Simulation summary

gallium(III) sulfide in Imm2 (at a temperature of 300 K) was studied in DFT (r2SCAN), where its median vg of heat-carrying phonons along the κ_max direction equals 2.2 km s⁻¹ and its median phonon lifetime (heat-carrying modes, κ_max direction) equals 20 ps. Within DFT (r2SCAN), TiPdIn in Cmcm is found to have a V/N of 17.4 Å3/atom. Within an optimally tuned hybrid (PBE-based, with a spin-orbit correction), Hg2Cd3SeS4 in I-4m2 is found to have a min. direct gap minus Eg (optimally tuned hybrid DFT) of 0.00 eV. P63/mmc La(0001) on C2/c MgGeO3(11-1) was studied in r2SCAN+rVV10 (remark: this method failed a lab check: work of separation), where its work of separation W_sep equals 2.40 J/m². Y2Pd3Ag2 in C2/m was studied in DFT (r2SCAN), where its average Bader charge of Y equals 1.69 e, its average Bader charge of Pd equals -0.72 e and its average Bader charge of Ag equals -0.61 e. Within DFT (r2SCAN), TlCoNbS3 in P21/m is found to have a Bader volume averaged over Tl sites of 28.9 Å³, a Bader volume averaged over Co sites of 11.4 Å³, a Bader volume averaged over Nb sites of 12.4 Å³ and a Bader volume averaged over S sites of 24.0 Å³. Within HSE06+SOC, LiBaGe2 in Pnma is found to have an intrinsic Seebeck coefficient at 300 K of 1 μV K⁻¹, an intrinsic Seebeck coefficient at 600 K of 1 μV K⁻¹ and an intrinsic Seebeck coefficient at 900 K of 3 μV K⁻¹. fcc silver(100) on tetragonal neodymium oxybromide (001) was studied in r2SCAN+rVV10, where its closest atomic contact across the interface equals 3.06 Å and its interfacial dipole equals 0.640 eV. Within DFT (r2SCAN), Mg2Pd3Sn in R-3m is found to have a DOS at EF with SOC of 0.20 per eV per atom. Pt6Ni5P(010) surface in Immm (10.4 Å thin film) was studied in r2SCAN+rVV10, where its average DOS within approximately ±0.2 eV of the Fermi level equals 0.835 states/eV per atom, its spin polarisation near the Fermi level equals -49.60 % and its largest atomic spin magnetic moment equals 1.161 μ_B. α-cesium fluorosulfite was studied in DFT (r2SCAN), where its dimensionless Fröhlich coupling strength for electrons equals 14.8, its Fröhlich polaron coupling constant for holes equals 17.9 and its effective longitudinal optical phonon frequency equals 24 meV. Within r2SCAN+rVV10, indium monotelluride in R3m (at a temperature of 300 K) is found to have a median vg of heat-carrying phonons along the κ_max direction of 1.2 km s⁻¹ and a median phonon lifetime (heat-carrying modes, κ_max direction) of 57 ps. tetragonal Ga2AsP(100) [zincblende (110)] on tetragonal copper aluminum diselenide (110) was studied in r2SCAN+rVV10, where its ideal work of separation equals 1.57 J/m², its minimum atom–atom separation across the interface equals 2.21 Å and its interfacial dipole equals -0.09 eV. Within DFT (r2SCAN), Ag2Ga2SeS3 in C2 (remark: signs depend on the cell's orientation) is found to have an ionic contribution to the clamped EO tensor element r32 of -1.19 pm/V, an ionic contribution to the clamped EO tensor element r43 of -0.93 pm/V, an ionic contribution to the clamped EO tensor element r12 of 1.24 pm/V, an ionic contribution to the clamped EO tensor element r52 of -0.78 pm/V, an ionic contribution to the clamped EO tensor element r61 of 0.92 pm/V and an ionic contribution to the clamped EO tensor element r41 of -0.77 pm/V. K4Ac3PuS8 in R-3m was studied in r2SCAN+rVV10, where its in-plane (ab) electron effective mass equals 8.4 m0. NiSb2F8(001) surface in C2/c (terminated by F over F) was studied in r2SCAN+U, where its m_loc of the uppermost Ni sites equals 1.72 μ_B.